Simulation summary

crystal  method  remark  result
Ir (001)/SrO (110)  r²SCAN+rVV10  this method failed a lab check: a work of adhesion's change between two substrates  work of separation 2.08 J/m²; work of adhesion (at most twice the metal's surface energy) 2.08 J/m²; contact angle 114 degrees
Pm-3m Ca3PN(100) on Pm-3m BaZrO3(100)  r²SCAN+rVV10  -  work of separation 1.87 J/m²; shortest distance across 1.92 Å; interface dipole 0.00967 eV
I4/mmm NbPd3(112) on P21/c MoO2(10-1)  r²SCAN+rVV10  -  work of separation 2.41 J/m²; shortest distance across 2.00 Å; contact potential 0.11 eV
I41/amd YSi2(001) on I-42m Cu2CdGeSe4(001)  r²SCAN+rVV10  this method failed a lab check: work of separation  work of separation 1.21 J/m²
hexagonal Ti (10-11)/post-perovskite CaPtO₃ (110) stack  r²SCAN+rVV10  this method failed a lab check: work of separation  work of separation 8.48 J/m²
tetragonal BaTiO₃ (100)/cubic ScPtSb (100) stack  r²SCAN+rVV10  -  work of separation 1.08 J/m²; shortest distance across 2.00 Å; interface dipole -0.331 eV
tetragonal Fe₂B (001)/fcc Pb (100) stack  r²SCAN+rVV10  -  work of separation 1.84 J/m²; shortest distance across 2.77 Å; contact potential 1.52 eV
P4132 Nb3Al2C(100) on Fm-3m TbN(100)  r²SCAN+rVV10  this method failed a lab check: work of separation  work of separation 2.33 J/m²
orthorhombic Sc₂Te₃ (001)/cubic InP (110) stack  r²SCAN+rVV10  -  work of separation 1.00 J/m²; shortest distance across 2.78 Å; interface dipole -0.02 eV
Re (0001)/K-terminated KMgF₃ (001)  r²SCAN+rVV10  this method failed a lab check: a work of adhesion's change between two substrates  work of separation 0.34 J/m²; work of adhesion (at most twice the metal's surface energy) 0.34 J/m²; contact angle 153 degrees
hexagonal Si₃N₄ (11-20)/monoclinic HgCdO₂ (010) stack  r²SCAN+rVV10  -  work of separation 2.93 J/m²; shortest distance across 1.59 Å; interface dipole 1.92 eV
R-3m RbSmS2(10-14) on Pnna BiNbO4(100)  r²SCAN+rVV10  -  work of separation 0.87 J/m²; shortest distance across 2.30 Å; interface dipole -0.73 eV